| crystal | symmetry | functional | result |
|---|---|---|---|
| titanium vanadium indium nitride (Ti<sub>4</sub>V<sub>2</sub>In<sub>3</sub>N<sub>3</sub>) | C2/c | r2SCAN meta-GGA | energy above hull (E<sub>hull</sub>) 50 meV per atom; cohesive energy 5.18 eV per atom; electronic DOS g(E<sub>F</sub>) 0.51 per eV per atom; unenhanced Sommerfeld coefficient γ 14.3 mJ/(mol K²); density ρ 6.74 g/cm3 |
| T′-phase lanthanum cuprate (La2CuO4) | - | PBEsol+DMFT | γ<sub>el</sub> 2.814 mJ/(mol K²) |
| Y-Ni-Al compound YNi<sub>2</sub>Al<sub>3</sub> | P6/mmm | PBEsol+DMFT | γ<sub>el</sub> 8.070 mJ/(mol K²) |
| Ta-Nb-Pt compound Ta<sub>4</sub>Nb<sub>5</sub>Pt<sub>2</sub> | C2/m | r2SCAN meta-GGA | energy above hull (E<sub>hull</sub>) 77 meV per atom; cohesive energy 7.14 eV per atom; electronic DOS g(E<sub>F</sub>) 0.68 per eV per atom; unenhanced Sommerfeld coefficient γ 17.6 mJ/(mol K²); density ρ 13.69 g/cm3; formation energy per atom including spin-orbit coupling -0.293 eV per atom |
| uranium plutonium fluoride (UPu<sub>2</sub>F<sub>8</sub>) | C2/m | r²SCAN+U | energy above hull (E<sub>hull</sub>) 141 meV per atom; electronic DOS g(E<sub>F</sub>) 0.88 per eV per atom; unenhanced Sommerfeld coefficient γ 22.8 mJ/(mol K²); density ρ 7.25 g/cm3; DOS at E<sub>F</sub> with SOC 0.88 per eV per atom |
| Mg-Ir-Au compound Mg<sub>4</sub>Ir<sub>2</sub>Au | I4/mmm | r2SCAN meta-GGA | energy above hull (E<sub>hull</sub>) 60 meV per atom; cohesive energy 3.89 eV per atom; electronic DOS g(E<sub>F</sub>) 0.28 per eV per atom; unenhanced Sommerfeld coefficient γ 4.69 mJ/(mol K²); density ρ 9.22 g/cm3; formation energy per atom including spin-orbit coupling -0.377 eV per atom |
| KCu2(SO4)2(OH)2 | C2/m | r2SCAN meta-GGA | vibrational entropy S<sub>vib</sub> at T = 50 K 29 J/(mol K); vibrational entropy S<sub>vib</sub> at T = 100 K 90 J/(mol K); vibrational entropy S<sub>vib</sub> at T = 200 K 204 J/(mol K); vibrational entropy S<sub>vib</sub> at T = 298 K 299 J/(mol K); vibrational entropy S<sub>vib</sub> at T = 600 K 518 J/(mol K); vibrational entropy S<sub>vib</sub> at T = 1000 K 709 J/(mol K) |
| Ru2Cu3 | P2/m | PET-MAD, harmonic, at constant volume, on a structure that the potential relaxed and DFT didn't | harmonic vibrational heat capacity at T = 298 K using a machine-learning force field (MLFF) 117.5 J/(mol K) |